| Formula | Space group | Case | Functional | Remark | Result |
|---|---|---|---|---|---|
| tetragonal Ti2RhAl | I4/mmm | - | r2SCAN | - | interband ε2 (0.5 eV) 45; interband ε2 (0.75 eV) 68; interband ε2 (1 eV) 53; interband ε2 (1.25 eV) 35; interband ε2 (1.5 eV) 28; interband ε2 (2 eV) 19 |
| monoclinic Al7BN8 | Cm | antimony atom occupying an aluminum lattice site (Sb_Al), 4b (0.34, 0.24, 0.17) | HSE06 | - | emission width at 300 K (hole capture at charge +1) 0.77 eV |
| tetragonal Pb2InI5 | I4/mcm | - | HSE06 | - | calculated least direct gap 2.44 eV; calculated band gap with spin-orbit coupling 1.96 eV; calculated least direct gap with spin-orbit coupling 2.03 eV |
| tetragonal ordered Sn0.8Ge0.2Se | I4 | - | WC | doubtful: it includes the strain energy of another functional's geometry | formation energy -0.45 eV/atom |